Calculated properties

crystal & symmetry & functional & result \\
\hline
Lu$_2$GeO$_5$ & C2/c & r²SCAN & mean atoms-in-molecules (AIM) basin volume for Lu 12.3 Å^3; mean atoms-in-molecules (AIM) basin volume for Ge 7.8 Å^3; mean atoms-in-molecules (AIM) basin volume for O 15.1 Å^3 \\
Mn4Pd5Pt & C2/m & r²SCAN & mean atoms-in-molecules (AIM) basin volume for Mn 11.0 Å^3; mean atoms-in-molecules (AIM) basin volume for Pd 16.9 Å^3; mean atoms-in-molecules (AIM) basin volume for Pt 19.4 Å^3 \\
Nb2NiSe4S2 & C2/m & r²SCAN+rVV10 & mean atoms-in-molecules (AIM) basin volume for Ni 13.2 Å^3; mean atoms-in-molecules (AIM) basin volume for Nb 12.5 Å^3; mean atoms-in-molecules (AIM) basin volume for Se 25.6 Å^3; mean atoms-in-molecules (AIM) basin volume for S 24.4 Å^3 \\
Ca$_2$P & Fm$\bar{3}$m & r²SCAN+rVV10 & mean atoms-in-molecules (AIM) basin volume for Ca 16.0 Å^3; mean atoms-in-molecules (AIM) basin volume for P 46.2 Å^3 \\
GdB$_6$ & Pm$\bar{3}$m & r²SCAN & mean atoms-in-molecules (AIM) basin volume for Gd 16.7 Å^3; mean atoms-in-molecules (AIM) basin volume for B 8.7 Å^3 \\
Fr$_2$SeF$_6$ & P$\bar{3}$m1 & r²SCAN & mean atoms-in-molecules (AIM) basin volume for Fr 38.0 Å^3; mean atoms-in-molecules (AIM) basin volume for Se 9.6 Å^3; mean atoms-in-molecules (AIM) basin volume for F 16.1 Å^3 \\
Cu4SbP10 & R3m & r²SCAN & mean atoms-in-molecules (AIM) basin volume for Cu 14.9 Å^3; mean atoms-in-molecules (AIM) basin volume for Sb 25.2 Å^3; mean atoms-in-molecules (AIM) basin volume for P 18.5 Å^3 \\
UCoAl & P-62m & r²SCAN & mean atoms-in-molecules (AIM) basin volume for U 20.6 Å^3; mean atoms-in-molecules (AIM) basin volume for Co 19.8 Å^3; mean atoms-in-molecules (AIM) basin volume for Al 10.0 Å^3 \\